DFT results

With HSE03, we obtain for a (010)-oriented surface of PtNi2Cu3 in Cm (d_slab = 7.8 Å) a density of states within about 0.2 eV of the Fermi level of 0.259 states/eV per atom, a spin polarisation near the Fermi level of -1.69 % and a largest spin moment on one atom of 0.995 μB.